First-principles data

1. TiRh3 (R-3m): optB88-vdW density of states within about 0.4 eV of the Fermi level 0.903 states/eV per atom
2. TaWMo14 (P4/mmm): DFT (PBEsol) density of states within about 0.4 eV of the Fermi level 0.594 states/eV per atom
3. PdCu (R-3m): DFT (PBEsol) density of states within about 0.4 eV of the Fermi level 0.585 states/eV per atom
4. HfV2Rh9 (P-3m1), +1.6% biaxial strain in the (0001) plane: r2SCAN+SOC density of states within about 0.4 eV of the Fermi level 0.716 states/eV per atom
5. CaIrNi (C2/m): r2SCAN+SOC density of states within about 0.4 eV of the Fermi level 0.696 states/eV per atom
6. ZrNi2Al5 (I4/mmm), Hf at the Zr position, 1-in-5 replacement: MS0 density of states within about 0.4 eV of the Fermi level 0.305 states/eV per atom
7. Y2IrNi3Ga4 (C222): vdW-DF3-opt1 density of states within about 0.4 eV of the Fermi level 0.605 states/eV per atom
8. La4GaSn3 (Pmm2), Pb at the Ga position, 1-in-4 replacement: hybrid DFT (HSE06) density of states within about 0.4 eV of the Fermi level 0.632 states/eV per atom
9. BaCa3Pd (Pm-3m): vdW-DF-cx density of states within about 0.4 eV of the Fermi level 0.896 states/eV per atom
10. Ti4As3 (I-43d), vanadium at the Ti position, 1-in-16 replacement: DFT (r2SCAN) density of states within about 0.4 eV of the Fermi level 0.771 states/eV per atom
11. WTaMoRu5 (Cm): DFT (LDA) density of states within about 0.4 eV of the Fermi level 0.891 states/eV per atom
12. ZrMn6GaGe5 (P-6m2), Si at the Ge position (site 4 of 4), 1-in-15 replacement: DFT (LDA) density of states within about 0.4 eV of the Fermi level 0.580 states/eV per atom, spin polarisation near the Fermi level 14.57 %, net spin moment of the cell 35.95 μB, largest spin moment on one atom 2.307 μB